{"formula": "Y5CoTe2", "sg": "Pnma", "xc": "r2SCAN+rVV10", "sizes of spin moments (with spin-orbit coupling, Co) [μB]": 1.13}
{"formula": "NbS₂H", "case": "two-dimensional (2D) nanosheet, parallel bilayer, S-on-H stacking", "xc": "HSE03", "electron affinity [eV]": 4.12}
{"formula": "Ca₂ZnIn₃", "sg": "Cm", "xc": "r2SCAN", "absorption of a small sphere in water (400 to 700 nm) [μm²/μm³]": 13, "absorption of a small sphere in water (700 to 1350 nm) [μm²/μm³]": 4.7}
{"formula": "TiNiPt₂", "sg": "P4/mmm", "xc": "r2SCAN", "bulk modulus [GPa]": 243}
{"formula": "LaHO", "sg": "P4/nmm", "xc": "r2SCAN+rVV10", "largest acousto-optic figure of merit for longitudinal sound [10⁻¹⁵ s³/kg]": 1.30, "largest Brillouin figure n⁷p²/ρv [10⁻⁹ m² s/kg]": 86.0, "change of the mean refractive index with pressure [10⁻³ per GPa]": 2.97, "largest stress-optic coefficient [per TPa]": 6.88}
{"formula": "K2Sn2Se5S", "sg": "P1", "xc": "PBEsol", "remark": "doubtful", "mean electronic relative permittivity": 6.829, "long-wavelength refractive index (mean over directions)": 2.613}
{"formula": "InSnBi", "sg": "I4mm", "xc": "HSE06", "calculated band gap [eV]": 0.00}
{"formula": "P63/mmc MoS2(0001) on Immm RbO(011), fit 2", "xc": "r2SCAN+rVV10 with HSE06 band edges", "valence offset (film less substrate) [eV]": -0.333, "conduction offset (film less substrate) [eV]": -2.39}
{"formula": "CaLa₂GaN", "sg": "P4/mmm", "xc": "r2SCAN+rVV10", "formation energy [eV per atom]": -0.95}
{"formula": "Cd3ZnS4", "sg": "P-43m", "case": "Cd vacancy", "xc": "r2SCAN with HSE06 band edges", "remark": "further charges may be stable", "emission width at 300 K (electron capture at charge -1) [eV]": 0.40}
{"formula": "Rb₂TcOCl₅", "sg": "I4mm", "xc": "r2SCAN+rVV10", "field gradient Vzz (Rb) [×10²¹ V/m²]": 2.66, "field gradient's asymmetry (Rb)": 0.11, "quadrupole coupling size (Rb) [MHz]": 8.57, "highest NQR line (Rb) [MHz]": 4.29, "field gradient Vzz (Tc) [×10²¹ V/m²]": 17.5, "field gradient's asymmetry (Tc)": 0.00}
{"formula": "PtNiB₂", "sg": "Pmn2₁", "xc": "r2SCAN", "density of states within about 0.2 eV of the Fermi level [states/eV per atom]": 0.345}